First-principles data

[r2SCAN] CrMn3LiTe5 in C2/m: crystallographic density Dx = 5.94 g/cm^3, atomization energy per atom = 3.21 eV atom⁻¹, electronic DOS g(EF) = 0.08 per eV per atom
[r2SCAN] SnPd6Te2 in I4mm: crystallographic density Dx = 9.84 g/cm^3, decomposition energy (negative if stable) = 17 meV/atom, atomization energy per atom = 4.03 eV atom⁻¹, electronic DOS g(EF) = 0.41 per eV per atom; vs lab value: SnPd6Te2 (kojonenite, I4/mmm): density 10.07 g/cm³ (calculated from X-ray cell)
[optB86b-vdW] Bi2TeI in R-3m: crystallographic density Dx = 7.41 g/cm^3, decomposition energy (negative if stable) = 23 meV/atom, electronic DOS g(EF) = 0.02 per eV per atom
[PBEsol] VLiAs in P4/nmm: crystallographic density Dx = 4.88 g/cm^3, electronic DOS g(EF) = 0.52 per eV per atom
[r2SCAN] Al2Au2U in C2/m: crystallographic density Dx = 10.66 g/cm^3, decomposition energy (negative if stable) = 148 meV/atom, atomization energy per atom = 4.28 eV atom⁻¹, electronic DOS g(EF) = 0.65 per eV per atom
[r2SCAN] V3ZrH4 in R-3m, no spin: crystallographic density Dx = 5.52 g/cm^3, atomization energy per atom = 3.90 eV atom⁻¹, electronic DOS g(EF) = 0.469 per eV per atom
[r²SCAN+rVV10] NbTaS4 in P-3m1: crystallographic density Dx = 5.72 g/cm^3, decomposition energy (negative if stable) = 32 meV/atom, atomization energy per atom = 5.75 eV atom⁻¹, electronic DOS g(EF) = 0.58 per eV per atom
[r2SCAN] In3Pt2 in P-3m1: crystallographic density Dx = 12.13 g/cm^3, decomposition energy (negative if stable) = 14 meV/atom, atomization energy per atom = 4.31 eV atom⁻¹, electronic DOS g(EF) = 0.20 per eV per atom